Simulation summary

At the GGA-PBEsol level, ZrPtSi (No. 216) shows a lowest optical phonon frequency at Γ (imaginary shown as negative) of 213.5 cm⁻¹, an average linear CTE at 300 K of 6.289 ppm/°C, a Grüneisen parameter at 300 K of 1.566, an isobaric heat capacity at 300 K of 69.15 J/(mol K) and a S(298.15 K) of 88.29 J/(mol K).